DFT results

compound	space group	functional	result
tetragonal U2FeSi	I4/mcm, No. 140	DFT (r2SCAN)	unit cell volume (Z = 8) 591.4 Å³
tetragonal Zr3ScAg4	I4mm, No. 107	r2SCAN+SOC	unit cell volume 319.4 Å³; number of atoms in the cell 16
tetragonal Ni4Zn3Al	I4/mmm, No. 139	hybrid DFT (HSE06)	unit cell volume 188.7 Å³; number of atoms in the cell 16
orthorhombic InB2P3	Imm2, No. 44	DFT (PBEsol)	unit cell volume 181.2 Å³; number of atoms in the cell 12
tetragonal YbPS4	I41/acd, No. 142	DFT (r2SCAN)	unit cell volume 2188 Å³; number of atoms in the cell 96
orthorhombic GeSi4	Imm2, No. 44	PET-OMat-S (machine-learned potential)	unit cell volume 419.6 Å³; number of formula units Z 4; volume per atom 20.98 Å³
monoclinic In2Ga2AlAs4P	Cm, No. 8	GFN1-xTB (tight binding)	unit cell volume 474.4 Å³; number of formula units Z 2
Hg2STe	R3m	MACE-MPA-0 (machine-learned potential)	unit cell volume (hexagonal axes, 12 atoms) 386.9 Å³
hexagonal NbWS2Te2	P-6m2, No. 187	rVV10	unit cell volume (Z = 1) 137.7 Å³
orthorhombic LiNb2S4	Pnnm, No. 58	r2SCAN+rVV10	unit cell volume 248.6 Å³; number of atoms in the cell 14; volume per atom 17.76 Å³
trigonal SrMg5As4	P-3m1, No. 164	DFT (LDA)	unit cell volume (10 atoms) 220.2 Å³
trigonal CoAgAl	P3m1, No. 156	DFT (PBE)	unit cell volume (3 atoms) 43.56 Å³; volume per atom 14.52 Å³
tetragonal ScAgC	I4/mmm, No. 139	DFT (r2SCAN)	unit cell volume 402.2 Å³; number of atoms in the cell 24
GeTe2	Pbcn	MACE-MPA-0 (machine-learned potential)	unit cell volume (12 atoms) 365.8 Å³
V2CrP6	P6/mmm	DFT (PBEsol)	unit cell volume (Z = 1) 111.6 Å³
monoclinic RhCoRu2Ni2	Cm, No. 8	MACE-MPA-0 (machine-learned potential)	unit cell volume (Z = 4) 301.5 Å³
tetragonal MgCdSn2Sb4	I-4, No. 82	DFT (r2SCAN)	unit cell volume 557.8 Å³; number of atoms in the cell 16; volume per atom 34.86 Å³
rhombohedral Sr2RuGa	R3m, No. 160	HSE03	unit cell volume (hexagonal axes) 396.1 Å³; number of formula units Z 3
orthorhombic GdAuAs2	Cmce, No. 64	PBE+U	unit cell volume 676.5 Å³; number of atoms in the cell 32
trigonal Na2Ca4Te2Se3	P-3m1, No. 164	r2SCAN+rVV10	unit cell volume (11 atoms) 306.4 Å³
tetragonal AgBiF4	I41/amd, No. 141	r2SCAN+rVV10	unit cell volume (24 atoms) 357.4 Å³
trigonal MgZn2N2	P-3m1, No. 164	DFT (r2SCAN)	unit cell volume 54.25 Å³; number of formula units Z 1; volume per atom 10.85 Å³
tetragonal SnGeSi2N4	I-4, No. 82	vdW-DF	unit cell volume 216.9 Å³; number of formula units Z 2
tetragonal Hf3SiO8	I-42m, No. 121	DFT (r2SCAN)	unit cell volume 253.4 Å³; number of formula units Z 2